Computed values

* ZrNb (P4/nmm): DFT-r2SCAN formation energy 0.06 eV per atom